At the r²SCAN+U level, VO (P3m1) shows a ρ of 5.46 g/cm3 and an energy above the lowest-energy combination of other phases of 67 meV per atom. In the lab, VO (Fm-3m) shows a density of 5.76 g/cm³ (288 to 298 K).

At the DFT (r2SCAN) level, cubic ThPd₂Tl (Fm-3m, No. 225) shows a ΔEf of -0.61 eV per atom.

According to DFT-PBE, monoclinic CrRh₂Te₄ (C2/m, No. 12) has a ρ of 7.90 g/cm3, an energy above the lowest-energy combination of other phases of 56 meV per atom, a cohesive energy per atom of 3.90 eV per atom and a density of states at the Fermi level of 0.57 per eV per atom.

According to GFN1-xTB (tight binding), trigonal WMoS₃Se (P3m1, No. 156) (+2.4% biaxial strain in the (0001) plane) (remark: doubtful: it relaxed to a cell whose proportions differ from the given one's by over 8%) has a harmonic average of the effective mass of holes over crystal directions of 0.587 m0, an energy relative to the unstrained structure of 12.43 meV per atom and an average of the two in-plane principal stresses (tension taken as positive) of 4.510 GPa.

At the DFT (r2SCAN) level, trigonal CaMn₂P₂ (P-3m1, No. 164) shows a ρ of 3.60 g/cm3 and a cohesive energy per atom of 4.05 eV per atom.

At the DFT-PBE level, CdHgTe2 (P3m1) shows a V/N of 36.6 Å3/atom.

At the optB86b-vdW level, orthorhombic NH₄Cl₃ (Pnma, No. 62) shows a ρ of 1.78 g/cm3 and an energy above the lowest-energy combination of other phases of 2 meV per atom.

According to DFT (r2SCAN), B2SeS (P3m1) has a ΔEf of -0.32 eV per atom.

At the r²SCAN+rVV10 level, rhombohedral RaTcI₆ (R-3m, No. 166) shows a V/N of 39.9 Å3/atom.

According to hybrid DFT (HSE06), rhombohedral HfNI (R-3m, No. 166) has a computed electronic band gap of 1.75 eV.

At the r²SCAN+rVV10 level, hexagonal Hf₄Al₃ (P6/mmm, No. 191) shows a ρ of 9.97 g/cm3, an energy above the lowest-energy combination of other phases of -48 meV per atom, a cohesive energy per atom of 5.87 eV per atom and a density of states at the Fermi level of 0.33 per eV per atom. Experimentally, Hf4Al3 (P6/mmm) has a density of 9.844 g/cm³ (X-ray).

At the DFT-PBEsol level, triclinic Si₆GeC₃Sn₂ (P1, No. 1) shows a mean density of states in a window of roughly ±0.4 eV centred on EF of 0.166 states/eV per atom, a Hill shear modulus of 46.78 GPa, a VRH Young's modulus of 118.5 GPa and a maximum zone-centre phonon frequency ω_max of the modelled cell of 1110 cm⁻¹.